Simulation summary

Q: What does DFT (r2SCAN) give for ZrCu2Te2S (#12)?
A: The elastic constant (C44) is 16.2 GPa, the elastic constant (C55) is 18.1 GPa, the elastic constant (C66) is 23.1 GPa, the elastic constant (C15) is 9.7 GPa, the elastic constant (C25) is 4.6 GPa and the elastic constant (C35) is 4.4 GPa.

Task: estimate the DFT (r2SCAN) result for Zn3Y (#62).
Answer: elastic constant (C11) 109 GPa, elastic constant (C12) 60.0 GPa, elastic constant (C13) 62.9 GPa, elastic constant (C22) 150 GPa, elastic constant (C23) 43.3 GPa and elastic constant (C33) 137 GPa

Task: estimate the DFT (r2SCAN) result for NbV4W3 (Pmmm).
Answer: elastic constant (C44) 79.8 GPa, elastic constant (C55) 28.8 GPa and elastic constant (C66) 22.2 GPa

Q: What does r²SCAN+rVV10 give for K3Nd(C2O4)3·3H2O (#2)?
A: The elastic constant (C45) is 1.0 GPa, the elastic constant (C46) is 3.3 GPa and the elastic constant (C56) is 3.8 GPa.

Task: estimate the r²SCAN+rVV10 and r²SCAN result for CdBr2 (#186).
Answer: elastic constant (C11) 52.6 GPa, elastic constant (C12) 20.6 GPa, elastic constant (C13) 10.4 GPa, elastic constant (C33) 23.9 GPa and elastic constant (C44) 6.2 GPa

Q: What does DFT (r2SCAN) give for InZrAg2 (#225)?
A: The elastic constant (C11) is 124 GPa, the elastic constant (C12) is 110 GPa and the elastic constant (C44) is 66.9 GPa.

Task: estimate the PBEsol+U result for Nb3O5 (#9).
Answer: elastic constant (C11) 262 GPa, elastic constant (C12) 117 GPa, elastic constant (C13) 166 GPa, elastic constant (C22) 180 GPa, elastic constant (C23) 146 GPa and elastic constant (C33) 265 GPa

Task: estimate the DFT (r2SCAN) result for Au3Ag2Sr (#191).
Answer: elastic constant (C11) 124 GPa, elastic constant (C12) 68.6 GPa, elastic constant (C13) 71.7 GPa, elastic constant (C33) 161 GPa and elastic constant (C44) 26.5 GPa

Task: estimate the DFT (r2SCAN) result for SnGa4 (#12).
Answer: elastic constant (C44) 15.5 GPa, elastic constant (C55) 12.8 GPa, elastic constant (C66) 12.2 GPa, elastic constant (C15) -3.5 GPa, elastic constant (C25) -8.5 GPa and elastic constant (C35) -3.4 GPa

Task: estimate the r²SCAN+U result for WVMg2O6 (#1).
Answer: elastic constant (C11) 322 GPa, elastic constant (C12) 139 GPa, elastic constant (C13) 118 GPa, elastic constant (C22) 304 GPa, elastic constant (C23) 133 GPa and elastic constant (C33) 295 GPa

Task: estimate the r²SCAN+rVV10 result for ZrCu2Te3 (#12).
Answer: elastic constant (C44) 26.6 GPa, elastic constant (C55) 20.3 GPa, elastic constant (C66) 23.3 GPa, elastic constant (C15) 11.8 GPa, elastic constant (C25) 4.1 GPa and elastic constant (C35) 1.9 GPa

Q: What does DFT (r2SCAN) give for Hf4GaN2 (Cmcm)?
A: The elastic constant (C11) is 297 GPa, the elastic constant (C12) is 144 GPa, the elastic constant (C13) is 137 GPa, the elastic constant (C22) is 284 GPa, the elastic constant (C23) is 142 GPa and the elastic constant (C33) is 314 GPa.

Q: What does DFT (r2SCAN) give for LaBaF6 (#2)?
A: The elastic constant (C45) is 5.1 GPa, the elastic constant (C46) is 2.5 GPa and the elastic constant (C56) is 0.1 GPa.

Task: estimate the DFT (r2SCAN) result for Am6ScO12 (#148).
Answer: elastic constant (C11) 240 GPa, elastic constant (C12) 121 GPa, elastic constant (C13) 111 GPa, elastic constant (C33) 265 GPa, elastic constant (C44) 64.7 GPa and elastic constant (C14) -2.8 GPa

Q: What does DFT (r2SCAN) give for Al3Pt4Ca2Si (#115)?
A: The elastic constant (C11) is 156 GPa, the elastic constant (C12) is 93.0 GPa, the elastic constant (C13) is 116 GPa, the elastic constant (C33) is 160 GPa, the elastic constant (C44) is 48.5 GPa and the elastic constant (C66) is 34.4 GPa.

Task: estimate the r²SCAN+U result for La2MnFeO6 (C2/m).
Answer: elastic constant (C44) 66.4 GPa, elastic constant (C55) 81.9 GPa, elastic constant (C66) 55.8 GPa, elastic constant (C15) -36.2 GPa, elastic constant (C25) -7.9 GPa and elastic constant (C35) -19.5 GPa